| formula | space group | system | functional | remark | result |
|---|---|---|---|---|---|
| Na₂PuO₄ | Pbam, No. 55 | - | DFT-r2SCAN | - | computed E_g 0.77 eV |
| ScZr₂MgN | P4/mmm, No. 123 | +2.4% (001) biaxial strain | HISS | - | lowest optical phonon frequency at Γ (imaginary shown as negative) 182.9 1/cm |
| ordered In₀.₂₅Al₀.₇₅N | Cm, No. 8 | Alᵢ, in equilibrium with the host's decomposition products | r²SCAN with HSE06 band edges | further charges may be stable | defect formation energy ΔH_D,q (q = +3, E_F = E_V) 0.39 eV |
| SrCu2Ga2 | P4/nmm | - | DFT-r2SCAN | - | elastic stiffness C11 127 GPa; elastic stiffness C13 58.0 GPa; elastic stiffness C33 91.8 GPa; elastic stiffness C66 21.6 GPa |
| RhPdGa | I4mm, No. 107 | Co_Pd, on 1 of 9 sublattice sites | DFT-PBEsol | - | DOS within ~0.4 eV of E_F 0.728 states/eV per atom; spin polarization P close to the Fermi level -13.41 %; net spin magnetisation per cell 2.1 μ_B; maximum atom-resolved spin moment 1.635 μ_B |
| CaAsP | C2 | - | DFT-r2SCAN | - | wavenumber of the most intense Raman band 308 1/cm; percentage of the total Raman spectral area in the strongest line 53; Raman scattering efficiency of the most intense mode 160000 ×10⁻⁹ per cm per sr; total Raman scattering efficiency 300000 ×10⁻⁹ per cm per sr; average electronic dielectric constant 11.90 |
| Li₆CaI₈ | Fm3̄m, No. 225 | - | r²SCAN+rVV10 | - | E(VB) − E(VB−1) 0.00 eV |
| S_As substitutional defect at the interface between Pd(001) and GaAs(001) | - | at a coverage of 1.56 × 10¹⁴ atoms cm⁻² | DFT-HSE06 | an idealized interface; the same calculation in r2SCAN failed its lab check on Si and Ge | Φ_Bn 0.54 eV; Schottky barrier height for holes 0.81 eV |
| Ba₂Hf₃O₈ | C2/m, No. 12 | Vac_Hf, 4h position, fractional coordinates 0, 0.26, 0.5, optimal growth conditions for forming this defect | r²SCAN with HSE06 band edges | further charges may be stable | formation energy with the Fermi level at midgap 2.22 eV |
| BaPtZn | P6₃/mmc, No. 194 | - | SevenNet-l3i5 (machine-learned potential) | - | lowest optical phonon frequency at Γ (imaginary shown as negative) 43.58 1/cm |
| ScTaFeRu | P4mm, No. 99 | - | DFT-r2SCAN | - | 400–700 nm absorption cross section per volume of a sphere in water in the small-particle limit 9.0 μm²/μm³; 700–1350 nm absorption cross section per volume of a sphere in water in the small-particle limit 4.1 μm²/μm³ |
| CaHfₓTi₁₋ₓO₃ (x = 0.5)/SrGeO₃ heterostructure on a (001) SrTiO₃ substrate | - | - | a dielectric-dependent hybrid + spin-orbit coupling | this method failed a lab check: barrier for electrons | conduction band offset of SrGeO₃ with respect to CaHf₀.₅Ti₀.₅O₃ -2.505 eV |
| Fm3̄m Au (111) contact on P3̄m1 AgScSe₂ (101̄0) | - | - | r²SCAN+rVV10 with HSE06 band edges | this method failed a lab check: a barrier's change between two metals on one substrate | Schottky barrier Φ_n 0.873 eV; Schottky barrier Φ_p 0.478 eV |
| ScPd₃Al₂ | P4/mmm, No. 123 | - | DFT-r2SCAN | - | worst-axis resistivity scaling figure of merit ρ_0 × λ 21.1 ×10⁻¹⁶ Ω m² |
| MnGeAsO | P4/nmm, No. 129 | - | r²SCAN+rVV10 | - | net magnetization 0.00 Bohr magnetons per atom |
| ordered Sn₀.₂₅Ge₀.₇₅O₂ | Immm, No. 71 | Sb_Ge, crystallographic site 4f, (x, y, z) = (0.25, 0.5, 0) | r²SCAN with HSE06 band edges | further charges may be stable | (+/0) level relative to the valence band maximum 3.26 eV; (+/0) level's depth below the conduction band minimum 0.02 eV |